formula; space group; functional; result
Cu2Gd2O2SeTe; P4mm; r2SCAN meta-GGA; "size of the O NMR quadrupolar coupling CQ 0.340 MHz; maximum oxygen nuclear quadrupole resonance (NQR) frequency 0.093 MHz; main component Vzz of the EFG tensor at Te 13.4 ×10²¹ V/m²; η of the EFG at Te 0.00; main component Vzz of the EFG tensor at Se -1.07 ×10²¹ V/m²; η of the EFG at Se 0.00"
BaGa2O6Ti; C2/c; r2SCAN meta-GGA; "size of the Ga NMR quadrupolar coupling CQ 33.3 MHz; maximum gallium nuclear quadrupole resonance (NQR) frequency 18.8 MHz; main component Vzz of the EFG tensor at Ti 1.70 ×10²¹ V/m²; η of the EFG at Ti 0.93; size of the Ti NMR quadrupolar coupling CQ 10.1 MHz; maximum titanium nuclear quadrupole resonance (NQR) frequency 1.97 MHz"
Ba2InSbTe5; Cmc2_1; r2SCAN+rVV10; "size of the Sb NMR quadrupolar coupling CQ 128 MHz; maximum antimony nuclear quadrupole resonance (NQR) frequency 38.1 MHz"
CrFeV2; P4/mmm; r2SCAN meta-GGA; "size of the Cr NMR quadrupolar coupling CQ 6.57 MHz; maximum chromium nuclear quadrupole resonance (NQR) frequency 3.29 MHz; main component Vzz of the EFG tensor at Fe -2.09 ×10²¹ V/m²; η of the EFG at Fe 0.00"
monoclinic lanthanum nickel manganite; -; r2SCAN+U; "size of the Ni NMR quadrupolar coupling CQ 0.242 MHz; maximum nickel nuclear quadrupole resonance (NQR) frequency 0.136 MHz; main component Vzz of the EFG tensor at Mn -0.185 ×10²¹ V/m²; η of the EFG at Mn 0.57; size of the Mn NMR quadrupolar coupling CQ 1.48 MHz; maximum manganese nuclear quadrupole resonance (NQR) frequency 0.420 MHz"
KNaSnF6; P312; r2SCAN meta-GGA; "size of the Na NMR quadrupolar coupling CQ 1.46 MHz; maximum sodium nuclear quadrupole resonance (NQR) frequency 0.732 MHz; main component Vzz of the EFG tensor at Sn 2.33 ×10²¹ V/m²; η of the EFG at Sn 0.00; main component Vzz of the EFG tensor at F 10.7 ×10²¹ V/m²; η of the EFG at F 0.10"
Sr2Ni(SeO3)2Cl2; P21/c; r2SCAN+U; "size of the Ni NMR quadrupolar coupling CQ 16.6 MHz; maximum nickel nuclear quadrupole resonance (NQR) frequency 8.31 MHz; main component Vzz of the EFG tensor at Se -35.4 ×10²¹ V/m²; η of the EFG at Se 0.11; main component Vzz of the EFG tensor at Cl 7.69 ×10²¹ V/m²; η of the EFG at Cl 0.60"
GdInMg; P-62m; r2SCAN meta-GGA; "size of the Mg NMR quadrupolar coupling CQ 1.18 MHz; maximum magnesium nuclear quadrupole resonance (NQR) frequency 0.316 MHz"
ZrPtZn2; Cmcm; r2SCAN meta-GGA; "size of the Zn NMR quadrupolar coupling CQ 8.35 MHz; maximum zinc nuclear quadrupole resonance (NQR) frequency 2.31 MHz"
NiMnS4; Imma; r2SCAN meta-GGA; "size of the Mn NMR quadrupolar coupling CQ 8.12 MHz; maximum manganese nuclear quadrupole resonance (NQR) frequency 2.17 MHz"
PdTaTi2; P4/mmm; r2SCAN meta-GGA; "size of the Ta NMR quadrupolar coupling CQ 2052 MHz; maximum tantalum nuclear quadrupole resonance (NQR) frequency 440 MHz; main component Vzz of the EFG tensor at Pd -9.65 ×10²¹ V/m²; η of the EFG at Pd 0.00; size of the Pd NMR quadrupolar coupling CQ 154 MHz; maximum palladium nuclear quadrupole resonance (NQR) frequency 46.2 MHz"
AlGeTi6; P-6m2; r2SCAN meta-GGA; "size of the Ge NMR quadrupolar coupling CQ 9.58 MHz; maximum germanium nuclear quadrupole resonance (NQR) frequency 1.60 MHz"
Ni3Sr2Zn2; C2/m; r2SCAN meta-GGA; "size of the Zn NMR quadrupolar coupling CQ 22.1 MHz; maximum zinc nuclear quadrupole resonance (NQR) frequency 6.04 MHz"
Cl3H6O6Rb3Te; R-3c; r2SCAN meta-GGA; "size of the Cl NMR quadrupolar coupling CQ 4.90 MHz; maximum chlorine nuclear quadrupole resonance (NQR) frequency 2.49 MHz; main component Vzz of the EFG tensor at O -13.0 ×10²¹ V/m²; η of the EFG at O 0.87; size of the O NMR quadrupolar coupling CQ 8.07 MHz; maximum oxygen nuclear quadrupole resonance (NQR) frequency 2.18 MHz"
AlCrIn2Se6; C2/c; r2SCAN meta-GGA; "size of the Al NMR quadrupolar coupling CQ 4.55 MHz; maximum aluminum nuclear quadrupole resonance (NQR) frequency 1.36 MHz; main component Vzz of the EFG tensor at Cr 1.39 ×10²¹ V/m²; η of the EFG at Cr 0.28; size of the Cr NMR quadrupolar coupling CQ 5.06 MHz; maximum chromium nuclear quadrupole resonance (NQR) frequency 2.56 MHz"
BaMnNd2S5; I4/mcm; r2SCAN meta-GGA; "size of the Mn NMR quadrupolar coupling CQ 29.3 MHz; maximum manganese nuclear quadrupole resonance (NQR) frequency 8.80 MHz"
Cl5HgKMg; C2/c; r2SCAN+rVV10; "size of the Mg NMR quadrupolar coupling CQ 4.60 MHz; maximum magnesium nuclear quadrupole resonance (NQR) frequency 1.27 MHz"
HfMnTa; Imma; r2SCAN meta-GGA; "size of the Ta NMR quadrupolar coupling CQ 551 MHz; maximum tantalum nuclear quadrupole resonance (NQR) frequency 107 MHz; main component Vzz of the EFG tensor at Mn -1.92 ×10²¹ V/m²; η of the EFG at Mn 0.52; size of the Mn NMR quadrupolar coupling CQ 15.3 MHz; maximum manganese nuclear quadrupole resonance (NQR) frequency 4.38 MHz"
Y3Mg2Au3Zn; Amm2; r2SCAN meta-GGA; "size of the Zn NMR quadrupolar coupling CQ 1.56 MHz; maximum zinc nuclear quadrupole resonance (NQR) frequency 0.468 MHz"
Cs2F6Ru; I4/mmm; r2SCAN meta-GGA; "size of the Ru NMR quadrupolar coupling CQ 254 MHz; maximum ruthenium nuclear quadrupole resonance (NQR) frequency 75.8 MHz"
Hf4MoPd; P4/mmm; r2SCAN meta-GGA; "size of the Pd NMR quadrupolar coupling CQ 110 MHz; maximum palladium nuclear quadrupole resonance (NQR) frequency 33.1 MHz"
Mg2PtZn3; R-3m; r2SCAN meta-GGA; "size of the Zn NMR quadrupolar coupling CQ 21.9 MHz; maximum zinc nuclear quadrupole resonance (NQR) frequency 6.48 MHz"
RbBC4N4 (rubidium tetracyanoborate); I4_1/a; r2SCAN meta-GGA; "size of the N NMR quadrupolar coupling CQ 4.33 MHz; maximum nitrogen nuclear quadrupole resonance (NQR) frequency 3.27 MHz"
LaIn6Bi; Cmmm; r2SCAN meta-GGA; "size of the Bi NMR quadrupolar coupling CQ 360 MHz; maximum bismuth nuclear quadrupole resonance (NQR) frequency 56.3 MHz"